With r2SCAN with HSE06 band edges, we obtain for Cu on Mg's site in MgSeO4 [Cmcm] a (1+/0) defect level above the top of the valence band of 1.06 eV, a (1+/0) defect level below the bottom of the conduction band of 4.28 eV, a (0/1-) defect level above the top of the valence band of 3.83 eV and a (0/1-) defect level below the bottom of the conduction band of 1.51 eV.
With r²SCAN, we obtain for Pt4Cu3Ga [I4/mmm] a free-carrier plasma energy without interband screening of 5.53 eV, a smallest principal value of unscreened ħω_p of 5.40 eV, a −Re(ε)/Im(ε) at a wavelength of 633 nm of 0.17, a percentage of solar radiation absorbed by an opaque slab of 35 %, a visible light transmittance of a 10 nm film of 25 % and a spectral width of the hyperbolic regime of 0.00 eV.
With r2SCAN with HSE06 band edges, we obtain for an Al monovacancy in AgAlHg₂S₄ [I4̄2m] (remark: further charges may be stable) a (3+/1+) defect level above the top of the valence band of 0.74 eV, a (3+/1+) defect level below the bottom of the conduction band of 0.82 eV, a (1+/1-) defect level above the top of the valence band of 0.95 eV, a (1+/1-) defect level below the bottom of the conduction band of 0.61 eV, a (1-/3-) defect level above the top of the valence band of 1.35 eV and a (1-/3-) defect level below the bottom of the conduction band of 0.21 eV.
With r2SCAN+rVV10, we obtain for GdAg4Cu4In3Ga4TeSe15 [P1] (remark: the magnetic order is undecided) a total magnetic moment per atom of 0.2 Bohr magnetons per atom.
With r2SCAN with HSE06 band edges, we obtain for the Ca self-interstitial in CaGa₂O₄ [Pna2₁] (under the most favorable growth conditions for the defect) (remark: further charges may be stable) a defect formation energy E^f for a mid-gap Fermi level of 0.49 eV.
Calculations on Cs2NaFe(CN)6 [P21/c] with r²SCAN yield a n(N 2p) per atom summed over filled states of 3.6 and a N 2p-band center vs. VBM (occupied states) of -2.76 eV.
Calculations on HgMo₃ [Pm3̄n] with r2SCAN+rVV10 yield an average DOS within approximately ±0.2 eV of the Fermi level of 0.496 states/eV per atom.
Calculations on BaLa4Au5 [P4/mmm] with r²SCAN yield an E_form of -0.8 eV/atom.
Calculations on the (0 0 1) surface of Ni₂PSn [Pnma] (terminated by Ni (out of 4 Ni) over SnP, 3 Ni (out of 4 Ni) and SnP) with r²SCAN yield a vacuum work function of 4.5 eV.
With r2SCAN+rVV10, we obtain for Br₁₀Cu₃K₄ [I4/mmm] an E_form of -1.1 eV/atom.
Calculations on Cs₂F₆KSc [Fm3̄m] with r²SCAN yield an elastic constant C11 of 76.6 GPa, an elastic constant C12 of 18.6 GPa and an elastic constant C44 of 14.3 GPa.
Calculations on Al₆N₅P [P31m] (-1.2% equibiaxial strain in (0001)) with HSE06 yield a calculated lowest direct band-gap energy E_dir of 4.494 eV.
With r2SCAN+rVV10, we obtain for Ag₃BaTe₃ [P6₃/m] a volume-normalized absorption cross section of a small nanosphere in water (400–700 nm) of 3.2 μm²/μm³ and a volume-normalized absorption cross section of a small nanosphere in water (700–1350 nm) of 12 μm²/μm³.
Calculations on Na₃NpTe₆Ti₂ [C2/m] with r2SCAN+rVV10 yield a N(EF) including spin-orbit coupling of 0.13 per eV per atom.
With r2SCAN+rVV10, we obtain for Ba3GaS4Cl [Pnma] a Bader partial charge averaged over Ba sites of 1.52 e, a Bader partial charge averaged over Ga sites of 1.27 e, a Bader partial charge averaged over S sites of -1.25 e and a Bader partial charge averaged over Cl sites of -0.84 e.
With r2SCAN+rVV10, we obtain for C₁₂H₁₆ClN₃O₂S [P1̄] a mh* (20° from c*) of 1.3 m_e, a hole mass 24° off [11̄0] of 4.8 m_e and a hole effective mass at 17° from the normal to the bc plane of 12 m_e.